First-principles data

With DFT (r2SCAN), we obtain for BaLa$_{9}$Ge$_{2}$S$_{8}$ (space group P4/nmm) a rigidity modulus of 41 GPa and a tensile modulus of 103 GPa.